Simulation summary

Task: estimate the r2SCAN+DMFT at 600 K with a fixed double counting result for Nd2Fe15Co2 (space group R-3m) (remark: 4f levels left out; 4f moments left out).
Answer: magnetic ions' share of the states at the poorer edge of the gap by DMFT, taken as 0 if there is no gap or a wide band sets it 0.00 % and mean lasting moment of the Fe atoms by DMFT 1.39 μB

Q: What does PBEsol+DMFT at 600 K with a fixed double counting give for Nb5Se8 (space group C2/m)?
A: The magnetic ions' share of the states at the poorer edge of the gap by DMFT, taken as 0 if there is no gap or a wide band sets it is 0.00 %.

Q: What does PBEsol+DMFT at 600 K with a fixed double counting give for CaCo2Ni3 (space group Cmmm)?
A: The magnetic ions' share of the states at the poorer edge of the gap by DMFT, taken as 0 if there is no gap or a wide band sets it is 0.00 % and the mean lasting moment of the Co atoms by DMFT is 0.95 μB.

Q: What does PBEsol+DMFT at 600 K with a fixed double counting give for Mn2TiTe4 (space group Cmmm) (double counting: fixed, bands: pbesol, kelvin: 600)?
A: The magnetic ions' share of the states at the poorer edge of the gap by DMFT, taken as 0 if there is no gap or a wide band sets it is 0.00 % and the mean lasting moment of the Mn atoms by DMFT is 4.16 μB.

Q: What does PBEsol+DMFT at 600 K with a fixed double counting give for LaFe2SiC (space group Cmcm) (double counting: fixed, bands: pbesol, kelvin: 600)?
A: The magnetic ions' share of the states at the poorer edge of the gap by DMFT, taken as 0 if there is no gap or a wide band sets it is 0.00 %.

Q: What does PBEsol+DMFT at 600 K with a fixed double counting give for Zr3Cr2Ga6 (space group Pmmn)?
A: The magnetic ions' share of the states at the poorer edge of the gap by DMFT, taken as 0 if there is no gap or a wide band sets it is 0.00 %.

Task: estimate the r2SCAN+DMFT at 600 K result for In3VO6 (space group Ia-3) (double counting: following, bands: r2scan, kelvin: 600).
Answer: magnetic ions' share of the states at the poorer edge of the gap by DMFT, taken as 0 if there is no gap or a wide band sets it 79 %

Task: estimate the PBEsol+DMFT at 600 K result for BeMnO2 (space group P3121).
Answer: magnetic ions' share of the states at the poorer edge of the gap by DMFT, taken as 0 if there is no gap or a wide band sets it 0.00 %

Task: estimate the r2SCAN+DMFT at 600 K with a fixed double counting result for Pd13Se2 (space group P-1).
Answer: magnetic ions' share of the states at the poorer edge of the gap by DMFT, taken as 0 if there is no gap or a wide band sets it 0.00 %

Task: estimate the r2SCAN+DMFT at 600 K with a fixed double counting result for Nb2MnAl5 (space group P-4m2) (double counting: fixed, bands: r2scan, kelvin: 600).
Answer: magnetic ions' share of the states at the poorer edge of the gap by DMFT, taken as 0 if there is no gap or a wide band sets it 0.00 %

Task: estimate the PBEsol+DMFT at 600 K with a fixed double counting result for Ti4Cr2Sn2Ge3 (space group Ibam) (double counting: fixed, bands: pbesol, kelvin: 600).
Answer: magnetic ions' share of the states at the poorer edge of the gap by DMFT, taken as 0 if there is no gap or a wide band sets it 0.00 %

Task: estimate the r2SCAN+DMFT at 600 K with a fixed double counting result for NiPd11Tl4H3 (space group P4mm).
Answer: magnetic ions' share of the states at the poorer edge of the gap by DMFT, taken as 0 if there is no gap or a wide band sets it 0.00 %